| Crystal | Space group | Theory | Result |
|---|---|---|---|
| Pnma BiCuS2(001) on P42/ncm AuBr(001) | - | r²SCAN+rVV10 | work per unit area to separate the interface into two free surfaces 0.21 J m⁻²; minimum distance across the interface d_min 3.17 Å; interfacial dipole energy 0.09 eV |
| TlAlW2O8 | P-3m1 | r2SCAN meta-GGA | strong-absorption onset (α = 10 μm⁻¹) 5.153 eV; optical reflectance for 589 nm light 10.89 %; refractive index at 589 nm 1.985; k at 589 nm 0.000; refractive index at 193 nm 2.096 |
| BiAlTe3 | P2_1/m | r²SCAN+rVV10 | CBM effective mass 0.25 m_0 |
| NpGe3 | P4/mmm | r2SCAN meta-GGA | total magnetic moment per atom 0.00 μ_B/atom |